1. Cu3CdTi4O12 (Im-3): r²SCAN+U field gradient Vzz (Cu) -11.3 ×10²¹ V/m², field gradient's asymmetry (Cu) 0.14, quadrupole coupling size (Cu) 60.0 MHz, highest NQR line (Cu) 30.1 MHz, field gradient Vzz (Cd) 0.00 ×10²¹ V/m², field gradient Vzz (Ti) -0.27 ×10²¹ V/m²
2. Y2Pt3AuAl4 (P-4m2), substitutional Cu impurity at the Pt site (CuPt) (4-fold site), 1 out of 12: PET-OMat-S (machine-learned potential) substitution energy 1.5 eV
3. Cd2AsI (I-42d), temperature: 300: Boltzmann equation in PET-MAD, on a structure that the potential relaxed and DFT didn't mean lattice thermal conductivity at 300 K by the Boltzmann equation in a learned potential 0.54 W/(m K), lattice thermal conductivity in its best direction at 300 K by the Boltzmann equation in a learned potential 0.56 W/(m K), lattice thermal conductivity in its worst direction at 300 K by the Boltzmann equation in a learned potential 0.53 W/(m K), ratio of the best direction's lattice thermal conductivity to the worst's at 300 K by the Boltzmann equation in a learned potential 1.05, mean lattice thermal conductivity with one isotope of each element at 300 K by the Boltzmann equation in a learned potential 0.54 W/(m K), mean width of the phonons, as a share of their frequency, at 300 K by the Boltzmann equation in a learned potential 8.00 %
4. Ba5Ta4O15 (P-3m1), Si substituting for O (site 3 of 3), 1 in 15: PBEsol (remark: doubtful: the moment doesn't fit the electron count, so bands are partly filled on this k-mesh) net spin moment of the cell 0.875 μB, largest spin moment on one atom 0.309 μB
5. Nb3Te4 (P63/m), for T = 300 K: r²SCAN+rVV10 cubic forces at classical thermal displacements percent of harmonic 16, four phonon percent of heat carrying phonons scattering 3, tunnelling percent of conductivity 4
6. YbHgSn (P63mc), under biaxial strain of -2% in the (0001) plane: MACE-MPA-0 (machine-learned potential) lowest optical phonon at the zone centre (negative if imaginary) 60.72 cm⁻¹
7. MgCd5S4Te2 (P3m1): r2SCAN elastic constant C13 37.46 GPa, elastic constant C33 83.34 GPa, elastic constant C44 13.00 GPa, Poisson's ratio (Hill average) 0.364, longitudinal speed of sound in a polycrystal 3.892 km/s, transverse speed of sound in a polycrystal 1.802 km/s
8. Sc20Zr7N26 (R3m), wavelength: 555, thickness: 200: r2SCAN least plasma energy over polarisations 3.84 eV, ratio of the second-greatest to the greatest of the three principal plasma energies 0.96, width of the clear window above the lowest plasmon 0.00 eV, reflectance at 555 nm 8 %, plasmonic quality −ε1/ε2 at 555 nm 0.00, lightness L* 38
9. Tb2MgNi2Cd2 (Cmmm): r2SCAN bulk modulus 66 GPa
10. Ag2HgGeTe3S (Cm), electrons: r²SCAN + spin-orbit coupling (remark: The undoped crystal's own electrons and holes change the coefficient by 10 μV/K or more up to 10¹⁸ per cm³ at 600 K and up to 10¹⁹ at 900 K, and the second set's often at heavier doping and lower temperature too. Those values hang on the gap, and on giving electrons and holes the same relaxation time. r2SCAN usually makes a gap too narrow. HSE06 gives these bands a gap of 0.62 eV) highest power factor over relaxation time (300 K) 6.2 ×10¹⁰ W/(m K² s), highest power factor over relaxation time (600 K) 21 ×10¹⁰ W/(m K² s), highest power factor over relaxation time (900 K) 36 ×10¹⁰ W/(m K² s)
11. α-Zr2N2S: r2SCAN strongest infrared line 491 cm-1, strongest infrared line's intensity 5481 km/mol, total infrared intensity 8447 km/mol, highest polar longitudinal frequency 690 cm-1
12. GdHS (P-6m2): r2SCAN energy above hull 0.0 meV/atom, cohesive energy 4.84 eV/atom, density 6.71 g/cm³